Simulation summary

SrPd2As2 (space group P4/mmm)
functional: r2SCAN+rVV10
principal component of the electric field gradient at the arsenic nucleus: 16.83 10²¹ V/m²
arsenic quadrupole asymmetry parameter: 0.00
⁷⁵As nuclear quadrupole resonance (NQR) frequency: 63.3 MHz
arsenic-75 nuclear quadrupole coupling: 126.6 MHz